First-principles data

Within r²SCAN, FePd5As (No. 123) is found to have a DOS at the Fermi level of 0.26 per eV per atom. Within vdW-DF3-opt2, CaPtSn (No. 129) is found to have a softest optical mode frequency at q = 0 (negative if unstable) of 12.80 cm⁻¹. Within r2SCAN+rVV10 shifted to the HSE06 gap, HgAuBr4 (No. 15) is found to have a calculated offset of the absorption onset above the band gap of 0.17 eV, an optical absorption edge at 10 μm⁻¹ (direct transitions only) of 1.45 eV, a direct absorption coefficient at 589 nm of 0.00 per μm and a theoretical maximum power conversion efficiency of a 0.5 μm thick solar cell from direct absorption of 14.9 %. Within vdW-DF-cx, ScAlO3 perovskite (Pnma) is found to have a ΔEf of -3.45 eV per atom.